DFT results

According to r²SCAN, Cs2AgScI6 (space group I4/m, No. 87) has a unit cell volume of 831.0 Å³ and a number of formula units Z of 2.

At the rev-vdW-DF2 level, HfNbN2 (space group P-6m2, No. 187) shows a volume of the unit cell of 52.18 Å³ and a number of atoms in the cell of 4.

At the rVV10 level, eta′-Cu6Sn5 shows a volume of the unit cell of 830.7 Å³ and a number of atoms in the cell of 44.

According to HSE, RhCu2Al4 (space group Cmmm, No. 65) has a volume of the unit cell of 201.2 Å³ and a number of atoms in the cell of 14.

According to r2SCAN+rVV10, PbGeS2 (space group Pmc2_1, No. 26) has a conventional cell volume (8 atoms) of 185.0 Å³.

According to r²SCAN, Rb2Cu3ZnF12 (space group R-3m, No. 166) has a unit cell volume (hexagonal axes) of 782.5 Å³, a number of formula units Z of 3 and a volume per atom of 14.49 Å³.

According to HSE, Sn3C (space group P6_3mc, No. 186) has a cell volume V of 191.8 Å³, a number of atoms in the cell of 8 and a volume per atom of 23.98 Å³.

According to r2SCAN+D3(BJ), Ga3B2As4Sb (space group R3m) has a cell volume (hexagonal axes) of 592.4 Å³ and a number of atoms in the cell of 30.

According to GGA-PBEsol, Ta (space group Im-3m) has a unit-cell volume (2 atoms) of 35.45 Å³.

According to mBEEF, NbRuIrMo (space group Pmmm, No. 47) has a unit cell volume (Z = 1) of 59.37 Å³.

At the r²SCAN level, CaMn3O4 (space group P21212) shows a unit cell volume (16 atoms) of 189.1 Å³.

According to r²SCAN, Pb2ZrGeO6 (space group Amm2, No. 38) has a volume of the unit cell (20 atoms) of 275.1 Å³.

At the r2SCAN+rVV10 level, Al2Te3 (space group R3, No. 146) shows a cell volume V (hexagonal axes) of 948.6 Å³ and a number of atoms in the cell of 30.

According to PET-MAD-S 1.6 (machine-learned potential), Be2Hg2ZnS5 (space group I-4m2, No. 119) has a unit-cell volume (20 atoms) of 391.6 Å³.

At the r²SCAN level, SrAl2PbO6 (space group P4/mmm, No. 123) shows a unit cell volume (10 atoms) of 107.2 Å³.

At the HSE06+D3 level, In2ZrF6 (space group P-3m1, No. 164) shows a unit-cell volume (Z = 1) of 189.2 Å³ and a volume per atom of 21.02 Å³.